{"compound": "Nb2ScO6", "space_group": "P21/c", "system": "(10-1) surface", "method": "DFT (r2SCAN)", "work function [eV]": 4.38}
{"compound": "ScBa3Te5", "space_group": "P63/mcm", "method": "r²SCAN+SOC", "remark": "The undoped crystal's own electrons and holes change the coefficient by 10 μV/K or more up to 10²⁰ per cm³ at 300 K, up to 10²¹ at 600 K and up to 10²¹ at 900 K, and the second set's often at heavier doping and lower temperature too. Those values, of which some even have their sign reversed, hang on the overlap, and on giving electrons and holes the same relaxation time. r2SCAN can close a real gap. HSE06 gives these bands no gap", "undoped Seebeck coefficient with scattering by density of states (300 K) [μV/K]": 85, "undoped Seebeck coefficient with scattering by density of states (600 K) [μV/K]": 76, "undoped Seebeck coefficient with scattering by density of states (900 K) [μV/K]": 67}
{"compound": "Al7YN8", "space_group": "Cm", "system": "(001) surface, YAlN2-terminated, with Al2N2 beneath, from the bulk band edges", "method": "DFT (r2SCAN)", "surface ionization energy [eV]": 3.40}
{"compound": "Pd14MnCr", "space_group": "P4/mmm", "method": "DFT (r2SCAN)", "mean Bader charge (Cr) [e]": 1.05, "mean Bader charge (Mn) [e]": 0.98, "mean Bader charge (Pd) [e]": -0.15}
{"compound": "In3Ni2", "space_group": "P-3m1", "system": "temp. 300 K", "method": "DFT (r2SCAN)", "median free path (heat carriers) [nm]": 20, "median speed (heat carriers) [km/s]": 2.2, "median lifetime (heat carriers) [ps]": 8.1}
{"compound": "raspite (PbWO4)", "space_group": "P21/c", "system": "at 600 K", "method": "DFT (r2SCAN)", "lattice thermal conductivity (a) [W/(m K)]": 0.86, "lattice thermal conductivity (b) [W/(m K)]": 1.1, "lattice thermal conductivity (c) [W/(m K)]": 0.73}
{"compound": "CuNi2Si", "space_group": "I4/mmm", "method": "DFT (r2SCAN)", "shear modulus [GPa]": 58.2, "Young's modulus [GPa]": 160}
{"compound": "KCu3Se2", "space_group": "C2/m", "system": "holes", "method": "r²SCAN+SOC", "remark": "The undoped crystal's own electrons and holes change the coefficient by 10 μV/K or more up to 10¹⁹ per cm³ at 600 K and up to 10²⁰ at 900 K, and the second set's often at heavier doping and lower temperature too. Those values, of which some even have their sign reversed, hang on the gap, and on giving electrons and holes the same relaxation time. r2SCAN usually makes a gap too narrow. HSE06 gives these bands a gap of 1.02 eV", "Seebeck coefficient at 600 K (doping 1e+18 per cm³) [μV/K]": -25, "Seebeck coefficient at 600 K (doping 1e+19 per cm³) [μV/K]": 422, "Seebeck coefficient at 600 K (doping 1e+20 per cm³) [μV/K]": 281, "Seebeck coefficient at 600 K (doping 1e+21 per cm³) [μV/K]": 118}